Calculated properties

UTi6P (space group Pm-3) by DFT-r2SCAN => unit cell volume (8 atoms) 128.7 Å³
pyrite-type platinum diantimonide by DFT (LDA) => unit cell volume (12 atoms) 269.5 Å³
monoclinic MgGeO$_{3}$ (magnesium metagermanate) (space group Cm, #8) by rigid-ion Morse (force field) => unit cell volume 217.6 Å³, number of formula units Z 4
V3NbMn4 (space group Pmmm) by MACE-MPA-0 (machine-learned potential) => unit cell volume (Z = 1) 101.0 Å³
CuAgCl2 (space group P-4m2) by SevenNet-0+D3(BJ) (machine-learned potential) => unit cell volume 88.54 Å³, number of atoms in the cell 4
monoclinic PtHgO$_{2}$ (space group P2$_{1}$/c, #14) by DFT-PBEsol => unit cell volume 119.0 Å³, number of atoms in the cell 8
monoclinic Na$_{3}$Tc$_{2}$PdAs$_{3}$ (space group P2$_{1}$/m, #11) by DFT-r2SCAN => unit cell volume (18 atoms) 349.2 Å³
cubic YTiPtPd (space group F$\bar{4}$3m, #216) by optB86b-vdW => unit cell volume (16 atoms) 292.9 Å³, volume per atom 18.31 Å³
trigonal RuNi$_{2}$Al$_{3}$ (space group P$\bar{3}$m1, #164) by DFT-HSE06 => unit cell volume 73.53 Å³, number of formula units Z 1
orthorhombic CdSeO$_{3}$ (cadmium selenite) (space group Pnma, #62) by r2SCAN+rVV10 => unit cell volume (20 atoms) 267.6 Å³
monoclinic LiTiV$_{2}$O$_{6}$ (space group Cm, #8) by DFT-PBEsol => unit cell volume 206.2 Å³, number of formula units Z 2
monoclinic Co$_{2}$Ni$_{2}$GeSi$_{3}$ (space group Pm, #6) by DFT-PBE => unit cell volume 99.36 Å³, number of formula units Z 1, volume per atom 12.42 Å³
orthorhombic SrPrCuSe$_{3}$ (space group Pnma, #62) by r2SCAN+rVV10 => unit cell volume (Z = 4) 615.4 Å³
orthorhombic HfCoIrSi$_{2}$ (space group Cmme, #67) by DFT-r2SCAN => unit cell volume 285.5 Å³, number of atoms in the cell 20, volume per atom 14.28 Å³
tetragonal ordered Ga$_{0.8}$Al$_{0.2}$N (space group I$\bar{4}$m2, #119) by DFT-r2SCAN => unit cell volume (20 atoms) 223.6 Å³
orthorhombic Ga$_{4}$Al$_{2}$As$_{5}$P (space group C222, #21) by DFT-PBEsol => unit cell volume (24 atoms) 534.7 Å³
rhombohedral Ir$_{3}$In$_{4}$ (space group R$\bar{3}$m, #166) by DFT (LDA) => unit cell volume (hexagonal axes, Z = 3) 377.6 Å³
B1 magnesia by PBEsol+U => unit cell volume 76.08 Å³, number of formula units Z 4, volume per atom 9.510 Å³
tetragonal NaMnSb (space group P4/nmm, #129) by MACE-MPA-0 (machine-learned potential) (remark: not the ground state) => unit cell volume 158.9 Å³, number of atoms in the cell 6, volume per atom 26.49 Å³
SrLu2S2H4 (space group I4/mmm) by PBEsol+D3(BJ)+SOC => unit cell volume 243.6 Å³, number of formula units Z 2
tetragonal Th$_{4}$N$_{3}$ (space group I4/mmm, #139) by DFT-r2SCAN => unit cell volume 272.4 Å³, number of formula units Z 2
KPt3In4 (space group P4/mmm) by DFT-r2SCAN => unit cell volume 183.5 Å³, number of atoms in the cell 8
monoclinic Si$_{6}$C$_{4}$SnGe (space group Cm, #8) by DFT-r2SCAN => unit cell volume 356.7 Å³, number of formula units Z 2, volume per atom 14.86 Å³
orthorhombic NaRh$_{2}$GaP (space group Cmcm, #63) by r2SCAN+rVV10 => unit cell volume (Z = 4) 326.4 Å³